Calculated properties

monoclinic CuF4Zn (space group C2/m) by r2SCAN+U -> cell volume V 137.5 Å³, number of formula units Z 2
tetragonal AsCo2Cu2Sb (space group P4mm) by GGA-PBE -> cell volume 87.42 Å³, number of formula units Z 1, volume per atom 14.57 Å³